Computed values

According to HSE06, monoclinic TiMg2GeO6 (space group C2/m) (1/1 superlattice) has an average distance from Ge to its 6 nearest neighbors of 1.906 angstrom and an average distance from Ti to its 6 nearest neighbors of 1.955 angstrom.